Simulation summary

C2/c Lu2SiO5(20-1) on P63/mmc Zr2N2S(0001) by r2SCAN+rVV10 with HSE06 band edges => valence offset (film less substrate) -2.25 eV, conduction offset (film less substrate) 2.83 eV
Ca3GeO(110)/TiO2(110) (P4_2/mnm) heterojunction by r2SCAN+rVV10 with HSE06 band edges => valence offset (film less substrate) 3.34 eV, conduction offset (film less substrate) 0.574 eV
BiOCl(001)/rhombohedral BaTiO3(11-20) heterojunction by r2SCAN+rVV10 with HSE06 band edges => valence offset (film less substrate) -0.855 eV, conduction offset (film less substrate) -1.16 eV
TiPtSn(100)/CaCl2(010) heterojunction by r2SCAN+rVV10 with HSE06 band edges => valence offset (film less substrate) 3.99 eV, conduction offset (film less substrate) -1.85 eV